Calculated properties

At the r2SCAN+rVV10 level, monoclinic Rb3Cu2PuCl9 in C2/m shows a volume of 26 Å^3/atom.
According to r2SCAN, hexagonal Th2NbB6C3 in P6/mmm has a volume of 11 Å^3/atom.
According to r2SCAN, trigonal Sr2Zn3 in P-3m1 has a volume of 30 Å^3/atom.
According to PBEsol, orthorhombic Fe2Co5Ge in Pbam has a volume of 11 Å^3/atom.